Computed values

compound; symmetry; case; functional; remark; result
CaCu5In; I-4m2, tetragonal; -; DFT (r2SCAN); -; "main component V_zz of the EFG tensor at Ca -1.31 ×10²¹ V/m²; EFG asymmetry parameter η at the Ca site 0.00; magnitude of e²qQ/h at the Ca site 1.30 MHz; maximum calcium nuclear quadrupole resonance (NQR) frequency 0.278 MHz; main component V_zz of the EFG tensor at In -3.14 ×10²¹ V/m²; EFG asymmetry parameter η at the In site 0.00"
Ca4Ru2O9; P21/c; Ca and Ru on each other's sites, charge: 0; DFT (r2SCAN); -; swap energy ΔE_swap for two nearby atoms 2.74 eV
Pt; R-3m, rhombohedral; (0001) plane strained biaxially by +2%; TM; doubtful; strain energy 13.57 meV per atom
Ba2YV3O8; Pmmm, orthorhombic; -; r²SCAN+U; -; "log-log slope of magnetic moment versus volume 0.58; bulk modulus −V(∂P/∂V) 132 GPa"